When Ga$_3$Ni$_4$MgY$_2$ in P-4m2 is calculated with r2SCAN, the (ρλ)_max (worst transport axis) is 19.4 ×10⁻¹⁶ Ω m².
We ran r2SCAN on PdAu3Zn in P-1 and found that its (ρλ)_max (worst transport axis) is 11.7 ×10⁻¹⁶ Ω m².
When Cu$_4$LaBa$_2$O$_8$ in Cmmm is calculated with r2SCAN, the (ρλ)_max (worst transport axis) is 925 ×10⁻¹⁶ Ω m².
We ran r2SCAN on In$_9$Rh$_4$Y$_{11}$ in Cmmm and found that its (ρλ)_max (worst transport axis) is 81.3 ×10⁻¹⁶ Ω m².
When Cu3AuZn6 in P21/m is calculated with r2SCAN, the (ρλ)_max (worst transport axis) is 11.6 ×10⁻¹⁶ Ω m².
When NiNdSb$_2$ in P4/nmm is calculated with r2SCAN, the (ρλ)_max (worst transport axis) is 42.1 ×10⁻¹⁶ Ω m².
We ran r2SCAN on Cu$_3$La$_2$Si in Fmmm and found that its (ρλ)_max (worst transport axis) is 24.8 ×10⁻¹⁶ Ω m².
When Ru$_6$FeP$_4$ in P-6m2 is calculated with r2SCAN, the (ρλ)_max (worst transport axis) is 47.4 ×10⁻¹⁶ Ω m².
We ran r2SCAN on TiZr$_4$Sc in P-1 and found that its (ρλ)_max (worst transport axis) is 29.6 ×10⁻¹⁶ Ω m².
We ran r2SCAN on SnGaV$_4$N$_2$ in P-6m2 and found that its (ρλ)_max (worst transport axis) is 111 ×10⁻¹⁶ Ω m².
We ran r²SCAN+rVV10 on ScY$_2$Sb$_3$ in C2/m and found that its (ρλ)_max (worst transport axis) is 64.2 ×10⁻¹⁶ Ω m².
We ran r2SCAN on SnAu$_3$La$_2$Ge$_4$ in P-4m2 and found that its (ρλ)_max (worst transport axis) is 40.1 ×10⁻¹⁶ Ω m².
We ran r2SCAN on IrMoSi in Pnma and found that its (ρλ)_max (worst transport axis) is 66.5 ×10⁻¹⁶ Ω m².
We ran r2SCAN on VAuGa in P21/m and found that its (ρλ)_max (worst transport axis) is 45.6 ×10⁻¹⁶ Ω m².
When CaNi2Si2 in I4/mmm is calculated with r2SCAN, the (ρλ)_max (worst transport axis) is 11.3 ×10⁻¹⁶ Ω m².
We ran r2SCAN on Ni$_2$LaSrP$_2$ in P-3m1 and found that its (ρλ)_max (worst transport axis) is 268 ×10⁻¹⁶ Ω m².
We ran r2SCAN on GaZn$_2$AgSc$_4$ in R-3m and found that its (ρλ)_max (worst transport axis) is 15.6 ×10⁻¹⁶ Ω m².
When Sn$_4$PdSr in Cmcm is calculated with r2SCAN, the (ρλ)_max (worst transport axis) is 18.7 ×10⁻¹⁶ Ω m².
We ran r2SCAN on Nb14ZnSn in P4/mmm and found that its (ρλ)_max (worst transport axis) is 10.2 ×10⁻¹⁶ Ω m².
We ran r2SCAN on Sn$_2$Pd$_8$Sb in Immm and found that its (ρλ)_max (worst transport axis) is 18.1 ×10⁻¹⁶ Ω m².
We ran r2SCAN on Y3RhPt2InSn2 in Amm2 and found that its (ρλ)_max (worst transport axis) is 35.1 ×10⁻¹⁶ Ω m².
When GaMgLa$_2$ in P4/mmm is calculated with r2SCAN, the (ρλ)_max (worst transport axis) is 19.2 ×10⁻¹⁶ Ω m².
We ran r2SCAN on Rh$_5$Mg$_2$ScP$_2$ in P4/mbm and found that its (ρλ)_max (worst transport axis) is 50.3 ×10⁻¹⁶ Ω m².
We ran r2SCAN on Mg6PtZn5 in P2/m and found that its (ρλ)_max (worst transport axis) is 15.8 ×10⁻¹⁶ Ω m².